{"compound": "amorphous In2O3-SiO2 (40 mol% SiO2, balance In2O3)", "method": "r²SCAN+rVV10", "remark": "a learned potential made the glass", "volumetric mass density [g/cm3]": 5.80}
{"compound": "zinc-blende InP", "system": "interstitial Be (Be_{i}) diffusion, charge state +2", "method": "hybrid DFT (HSE06)", "barrier to long-range migration in 3D [eV]": 1.08}
{"compound": "rhombohedral B4 P5 Sb1", "space_group": "R3m", "method": "DFT (PBEsol)", "heat of formation [eV per atom]": -0.23}
{"compound": "SrAl4Sb2O12", "space_group": "I4/m", "method": "DFT (r2SCAN)", "Al–O nearest-neighbor distance [angstrom]": 1.85, "Sb–O nearest-neighbor distance [angstrom]": 1.93, "Sr–O nearest-neighbor distance [angstrom]": 2.63}
{"compound": "monoclinic C16H15N", "space_group": "P21", "method": "r²SCAN+rVV10", "E_hull [meV/atom]": 127, "E_coh [eV per atom]": 5.14, "crystal density [g/cm3]": 1.27}
{"compound": "Mg2CdSe3", "space_group": "Cc", "method": "DFT (r2SCAN)", "crystal density [g/cm3]": 4.07, "formation energy with respect to competing phases [meV/atom]": 4, "E_coh [eV per atom]": 3.24}
{"compound": "monoclinic ordered BeGeAs1.5P0.5", "space_group": "C2", "method": "DFT (r2SCAN)", "elastic stiffness constant C11 [GPa]": 161, "elastic stiffness constant C12 [GPa]": 48.8, "elastic stiffness constant C13 [GPa]": 31.8, "elastic stiffness constant C22 [GPa]": 141, "elastic stiffness constant C23 [GPa]": 50.5, "elastic stiffness constant C33 [GPa]": 158}
{"compound": "tetragonal Ag3 O4 V1", "space_group": "I-42m", "system": "electron carriers", "method": "HSE06 with spin–orbit coupling", "maximum S²σ/τ at room temperature [×10¹⁰ W/(m K² s)]": 3.5, "maximum S²σ/τ at 600 K [×10¹⁰ W/(m K² s)]": 9.7, "maximum S²σ/τ at 900 K [×10¹⁰ W/(m K² s)]": 17}
{"compound": "I4/mmm Cs2HgO2(110) on P21/c La2SiO5(10-1)", "method": "r²SCAN+rVV10", "ideal work of separation (W_sep) [J m-2]": 0.645, "shortest film–substrate distance [angstrom]": 2.29, "interfacial dipole [eV]": -1.27}
{"compound": "rhombohedral Ce3 Cs3 Pa1 Se8", "space_group": "R-3m", "method": "r²SCAN+rVV10", "volume magnetization μ_0M [T]": 0.042}
{"compound": "hexagonal Mo4 O3 Zr9", "space_group": "P63/mmc", "system": "at 600 K", "method": "DFT (r2SCAN)", "cubic force at classical thermal amplitudes (% of harmonic)": 17, "percent of heat-carrying phonon scattering due to four-phonon processes": 4, "percent of lattice heat conduction due to interband phonon tunneling": 8}
{"compound": "tetragonal Ca1 Si3", "space_group": "I4/mmm", "method": "DFT (r2SCAN)", "average Bader volume per Ca atom [Å³]": 13.5, "average Bader volume per Si atom [Å³]": 20.2}
{"compound": "tetragonal Ir1 Ni1 Si1", "space_group": "P4/nmm", "system": "neutral Ir antisite on the Ni site, 24-atom cell", "method": "DFT (PBEsol)", "average DOS within approximately ±0.4 eV of the Fermi level [states/eV per atom]": 0.769}
{"compound": "triclinic H8 K2 N4 Zn1", "space_group": "P-1", "method": "DFT (r2SCAN)", "elastic stiffness constant C24 [GPa]": 3.4, "elastic stiffness constant C25 [GPa]": -0.1, "elastic stiffness constant C26 [GPa]": -0.1, "elastic stiffness constant C34 [GPa]": -1.4, "elastic stiffness constant C35 [GPa]": 3.9, "elastic stiffness constant C36 [GPa]": -2.8}
{"compound": "hexagonal Bi2 Pt1 Zr6", "space_group": "P-62m", "method": "DFT (r2SCAN)", "ε_1 at 633 nm": 0.56, "imaginary relative permittivity (2nk) at 633 nm": 22}
{"compound": "orthorhombic Ag1 Ge1 Rh1 S4", "space_group": "Imma", "system": "neutral S antisite on the Ge site, 28-atom cell", "method": "DFT (r2SCAN)", "average outward relaxation of the first-neighbor shell around the defect [angstrom]": 0.024, "largest displacement of a host atom [angstrom]": 0.048}
{"compound": "orthorhombic C1 N4 Si2", "space_group": "Aea2", "system": "interstitial Mo atom", "method": "DD-RSH-CAM", "(3+/2+) CTL above the VBM [eV]": 1.77, "(3+/2+) CTL below the CBM [eV]": 5.69}
{"compound": "triclinic Li1 Mo2 O8 Y1", "space_group": "P-1", "system": "hole-type charge carriers", "method": "HSE06 with spin–orbit coupling", "remark": "The holes are so heavy that they may hop rather than move in bands, which the calculation assumes", "maximum S²σ/τ at room temperature [×10¹⁰ W/(m K² s)]": 13, "maximum S²σ/τ at 600 K [×10¹⁰ W/(m K² s)]": 20, "maximum S²σ/τ at 900 K [×10¹⁰ W/(m K² s)]": 22}
{"compound": "rhombohedral Au3 Rb3 Sb2", "space_group": "R-3m", "method": "r²SCAN with spin–orbit coupling", "remark": "The undoped crystal's own electrons and holes change the coefficient by 10 μV/K or more up to 10¹⁸ per cm³ at 900 K, and the second set's often at heavier doping and lower temperature too. Those values hang on the gap, and on giving electrons and holes the same relaxation time. r2SCAN usually makes a gap too narrow. HSE06 gives these bands a gap of 1.46 eV", "Seebeck coefficient S (undoped, DOS scattering, 900 K) [uV/K]": -645}
{"compound": "HgGaSbTe", "space_group": "R3m", "system": "electrons", "method": "r²SCAN with spin–orbit coupling", "remark": "The undoped crystal's own electrons and holes change the coefficient by 10 μV/K or more up to 10¹⁸ per cm³ at 300 K, up to 10¹⁹ at 600 K and up to 10¹⁹ at 900 K, and the second set's often at heavier doping and lower temperature too. Those values hang on the gap, and on giving electrons and holes the same relaxation time. r2SCAN can close a real gap. HSE06 gives these bands a gap of 0.01 eV", "maximum S²σ/τ at room temperature [×10¹⁰ W/(m K² s)]": 7.9, "maximum S²σ/τ at 600 K [×10¹⁰ W/(m K² s)]": 27, "maximum S²σ/τ at 900 K [×10¹⁰ W/(m K² s)]": 51}
{"compound": "C12H28N6NiS2", "space_group": "P-1", "method": "r²SCAN+rVV10", "E_hull [meV/atom]": 129, "E_coh [eV per atom]": 4.18, "crystal density [g/cm3]": 1.51}
{"compound": "amorphous Ge41S22Te19Se18", "method": "DFT (r2SCAN)", "remark": "a learned potential made the glass", "static dielectric constant ε_0": 15.373}
{"compound": "cubic F4 K3 Tl1", "space_group": "Pm-3m", "method": "PET-MAD-S 1.6 (machine-learned potential)", "heat of formation [eV per atom]": -2.69}
{"compound": "Sr2Ca2Pd3", "space_group": "C2/m", "method": "DFT (r2SCAN)", "ε_2 at 0.5 eV excluding the intraband (Drude) term": 55, "ε_2 at 0.75 eV excluding the intraband (Drude) term": 34, "ε_2 at 1 eV excluding the intraband (Drude) term": 24, "ε_2 at 1.25 eV excluding the intraband (Drude) term": 19, "ε_2 at 1.5 eV excluding the intraband (Drude) term": 14, "ε_2 at 2 eV excluding the intraband (Drude) term": 8.6}